Simulation summary

Sc6Ni8Ir8Si7 [Fm-3m] | r2SCAN | volume of the unit cell (Z = 4): 1634 Å³
GaCuAu2 [P4/mmm, no. 123] | r2SCAN | cell volume V: 61.83 Å³ | number of formula units Z: 1 | volume per atom: 15.46 Å³
ZnCd2Te3 [Pm, no. 6] | r2SCAN | volume of the unit cell (12 atoms): 394.5 Å³
AuTi2B2 [Cmmm, no. 65] | r2SCAN+SOC | conventional cell volume (Z = 2): 117.1 Å³
Hf4AlGe [I422] | PBEsol | unit cell volume (Z = 2): 230.2 Å³
AgKSe2 [P21/c, no. 14] | r2SCAN+rVV10 | unit cell volume (Z = 4): 448.8 Å³ | volume per atom: 28.05 Å³
Al3Tm [Pm-3m, no. 221] | PBEsol | unit cell volume (Z = 1): 73.07 Å³
Pd3CoSi4 [Pm, no. 6] | PBE | unit cell volume (8 atoms): 113.4 Å³
HfZr2SiO8 [I-4, no. 82] | N12 | conventional cell volume: 249.5 Å³ | number of formula units Z: 2
InN [F-43m] | PBEsol | unit-cell volume: 124.2 Å³ | number of formula units Z: 4
Rb2InBr4Cl [I4mm] | PBEsol | volume of the unit cell (Z = 2): 582.2 Å³ | volume per atom: 36.39 Å³
CeZr3 [Pm-3m] | PBE | conventional cell volume (Z = 1): 97.68 Å³
WS3 [P-421m, no. 113] | PBE+D3(BJ) | unit-cell volume: 480.6 Å³ | number of atoms in the cell: 16
Zn2As2O7 [C2/m, no. 12] | MACE-MPA-0 (machine-learned potential) | unit cell volume: 276.1 Å³ | number of atoms in the cell: 22
Ti3Mo [Imma] | EAM (force field) (remark: doubtful) | conventional cell volume (Z = 4): 273.3 Å³
Sn3Si [P-4m2, no. 115] | GFN1-xTB (tight binding) (remark: doubtful) | unit cell volume: 81.67 Å³ | number of formula units Z: 1 | volume per atom: 20.42 Å³